Computed values

We ran DFT (r2SCAN) on Zr5N4 (space group R-3m) and found that its volume of the unit cell (hexagonal axes, 27 atoms) is 363.0 Å³. We ran DFT (r2SCAN) on orthorhombic LaIrGa (space group Pnma) and found that its volume of the unit cell (12 atoms) is 250.2 Å³. We ran hybrid DFT (HSE06) on hexagonal tungsten mononitride (space group P-6m2) and found that its volume of the conventional unit cell is 20.07 Å³ and its number of formula units Z is 1. When trigonal GaAl2As3 (space group P3m1) is calculated with PET-OMat-S (machine-learned potential), the volume of the unit cell (Z = 2) is 283.6 Å³. When Mo3Rh4Ni (space group Cmm2) is calculated with r2SCAN+rVV10, the conventional cell volume is 223.5 Å³ and the number of formula units Z is 2. We ran vdW-DF2 on Cd3STe2 (space group Imm2) and found that its cell volume V is 423.1 Å³ and its number of formula units Z is 2. We ran DFT (r2SCAN) on SrNi2Ge (space group R-3m) and found that its cell volume V (hexagonal axes) is 228.3 Å³, its number of atoms in the cell is 12 and its volume per atom is 19.03 Å³. We ran PET-OMAD-S (machine-learned potential) on Pb5S2Se3 (space group R3m) and found that its unit-cell volume (hexagonal axes) is 1051 Å³ and its number of formula units Z is 3. We ran DFT (PBEsol) on tetragonal ordered CaSe0.8Te0.2 (space group I4/m) and found that its conventional cell volume (20 atoms) is 529.1 Å³. We ran PET-MAD-S 1.6 (machine-learned potential) on tetragonal Pd10InHgSe2 (space group I4/mmm) and found that its cell volume is 464.1 Å³ and its number of formula units Z is 2. When Ca3AsCl3 (space group Pm-3m) is calculated with r2SCAN+rVV10, the volume of the conventional unit cell (Z = 1) is 186.8 Å³. When monoclinic Ra3Si4P6 (space group P21/m) is calculated with DFT (r2SCAN), the volume of the conventional unit cell (26 atoms) is 663.0 Å³.